Computed values

Formula & Space group & Functional & Remark & Result \\
\hline
monoclinic HgCd₃SSe₃ & Pm, #6 & HSE06 & - & unit-cell volume 226.2 Å³; number of formula units Z 1 \\
tetragonal Ir₅La₂P₂ & P4/mmm, #123 & r²SCAN & - & unit cell volume 158.0 Å³; number of formula units Z 1 \\
purple plague (AuAl2) & Fm-3m & EAM (force field) & - & unit cell volume (12 atoms) 238.5 Å³ \\
Sn2PbSi & P-6m2 & GGA-PBEsol & - & conventional cell volume 256.1 Å³; number of atoms in the cell 8; volume per atom 32.02 Å³ \\
trigonal BiNb₂Na₃O₉ & P3̄m1, #164 & vdW-DF3-opt1 & - & volume of the conventional unit cell (Z = 1) 193.4 Å³ \\
SrYSi & I4/mmm & r²SCAN & - & cell volume V 361.3 Å³; number of atoms in the cell 12 \\
monoclinic GaCu₂Y₃ & P2₁/m, #11 & r2SCAN+rVV10 & - & volume of the unit cell 262.9 Å³; number of atoms in the cell 12; volume per atom 21.91 Å³ \\
GeSi7C2 & Imm2 & GGA-PBEsol & - & volume of the conventional unit cell 311.6 Å³; number of atoms in the cell 20 \\
monoclinic GdKGeTe₄ & P2₁, #4 & r2SCAN+rVV10 & - & cell volume V (14 atoms) 488.3 Å³ \\
monoclinic Ga₃AlPBi₃ & Cm, #8 & PET-MAD-S 1.6 (machine-learned potential) & - & cell volume V 462.3 Å³; number of atoms in the cell 16 \\
cubic CrNiRbF₆ & F4̄3m, #216 & r²SCAN & - & unit cell volume (36 atoms) 493.2 Å³ \\
triclinic LiMg₅Nb₅O₂₁S & P1, #1 & r2SCANh & - & unit cell volume (33 atoms) 412.8 Å³ \\
orthorhombic InCd₃Rh₂ & Fmmm, #69 & r²SCAN & - & unit cell volume 498.5 Å³; number of atoms in the cell 24; volume per atom 20.77 Å³ \\
monoclinic W₂Ta₂Sc₃CsO₁₆ & C2/c, #15 & HSE06 & - & volume of the conventional unit cell 1241 Å³; number of formula units Z 4 \\
rhombohedral ordered GeSe₀.₅Te₀.₅ & R3̄m, #166 & PET-OMat-S (machine-learned potential) & - & volume of the conventional unit cell (hexagonal axes, 12 atoms) 298.5 Å³ \\
TlAc2PuO8 & P2/m & r²SCAN & - & unit cell volume (12 atoms) 193.4 Å³; volume per atom 16.12 Å³ \\
orthorhombic Sn₃TiO₈ & Immm, #71 & r²SCAN & - & unit cell volume (24 atoms) 280.3 Å³ \\
Ba6Bi3O & Cmc21 & r2SCAN+rVV10 & - & cell volume (40 atoms) 1815 Å³ \\
tetragonal Ga₃Mg & I4/mmm, #139 & LDA & - & unit cell volume 137.3 Å³; number of formula units Z 2; volume per atom 17.16 Å³ \\
hexagonal MoC₂ & P6₂22, #180 & r²SCAN & - & unit cell volume 78.80 Å³; number of atoms in the cell 9; volume per atom 8.756 Å³ \\
trigonal Ni₂Co & P3̄m1, #164 & EAM (force field) & - & unit cell volume 32.95 Å³; number of atoms in the cell 3; volume per atom 10.98 Å³ \\
hexagonal Co₃Mn₂Si & P6₃/mmc, #194 & r²SCAN & - & cell volume V 146.0 Å³; number of atoms in the cell 12; volume per atom 12.17 Å³ \\
alpha-quartz-type FePO₄ & - & PET-OMat-S (machine-learned potential) & not the ground state & cell volume V 270.5 Å³; number of atoms in the cell 18 \\
hexagonal close-packed Ru & - & LDA & - & cell volume 26.13 Å³; number of atoms in the cell 2 \\
tetragonal TaV₈ & I4/mmm, #139 & GGA-PBEsol & - & cell volume V (Z = 2) 243.4 Å³; volume per atom 13.52 Å³ \\
tetragonal TaTi₂Sb & P4/mmm, #123 & TPSS & - & volume of the conventional unit cell 71.24 Å³; number of atoms in the cell 4 \\
Cd2HgZn2S5 & R3m & MACE-MPA-0 (machine-learned potential) & - & unit cell volume (hexagonal axes) 717.9 Å³; number of formula units Z 3 \\
hexagonal Zn₃Cs₂N₂O & P6/mmm, #191 & GGA-PBE & - & conventional cell volume 244.3 Å³; number of atoms in the cell 8 \\
tetragonal Rh₈Ta & I4/mmm, #139 & GGA-PBEsol & - & unit cell volume 250.2 Å³; number of atoms in the cell 18; volume per atom 13.90 Å³ \\
LiO8 & C2/m & PBE+D3(BJ) & - & unit cell volume 187.7 Å³; number of formula units Z 2 \\
orthorhombic NiBSb₂ & Cmcm, #63 & r2SCAN+rVV10 & - & unit cell volume 284.6 Å³; number of atoms in the cell 16 \\
monoclinic GeTiO₄ & Cc, #9 & r²SCAN & - & unit cell volume 486.5 Å³; number of formula units Z 4 \\